First-principles data

We ran PBE on B2 C1 Nb2 (R-3m) and found that its formation energy per atom is -0.6 eV per atom. We ran PBEsol on Cl7 F1 Sr4 (P-43m) and found that its average high-frequency dielectric constant is 2.946, its static refractive index n(0) averaged over directions is 1.716 and its n$_e$ − n$_o$ is 0.000. We ran r2SCAN+rVV10 on Al1 In1 Te4 Tl2 (I-42m) and found that its density is 6.89 g/cm^3, its energy relative to competing phases is 3 meV per atom and its cohesive energy of the solid is 3.15 eV per atom. When Ca2 O4 V1 (Cmce) (j: 0.32, double counting: following, kelvin: 600) is calculated with PBEsol+DMFT at 600 K with J = 0.32 eV, paramagnetic, the PM-state E$_{gap}$ (DMFT) is 0.0 eV, the DMFT quasiparticle mass enhancement m*/m$_b$ is 2.2, the γ per formula unit (DMFT) is 30.8 mJ/(mol K²), the largest dynamically screened local magnetic moment along a single axis in the paramagnetic phase (DMFT) is 0.6 μB and the largest instantaneous local magnetic moment along one axis from DMFT is 1.50 μB. When Cl1 H3 O1 (R3m) is calculated with r2SCAN+rVV10, the atomic volume is 11 A^3/atom. When rhombohedral Al4C3 (R-3m) (at 20 GPa) is calculated with PBEsol, the electron effective mass is 0.34 mₑ. We ran r2SCAN+rVV10 on C3 I1 La1 O1 (P-3m1) and found that its atomic volume is 19 A^3/atom. We ran PBE on TbB3O6 (P63) and found that its density is 5.45 g/cm^3. When F3 P1 S1 (Pnma) is calculated with r2SCAN+D3, the magnetic moment per atom is 0.0 μ_B/atom. We ran r²SCAN on Na2PdS2 (Immm) (no spin) and found that its density is 3.65 g/cm^3 and its cohesive energy of the solid is 3.41 eV per atom. We ran PBEsol on PdAuSnSb (P3m1) and found that its lowest optical phonon frequency at Γ (imaginary shown as negative) is 66.30 cm-1, its ρ$_{ab}$ (phonon-limited, 300 K) is 12.79 μΩ cm, its phonon-induced electrical resistivity in the c direction at 300 K is 20.51 μΩ cm, its electron-phonon coupling parameter is 0.502 and its average distance an electron travels between collisions at 300 K is 8.389 nm. We ran HSE06 on Bi2 Ge1 Te4 (P-3m1) and found that its calculated bandgap energy is 1.2 eV. When Bi2 Ge1 Te4 (R-3m) is measured, the band gap is 0.23 eV.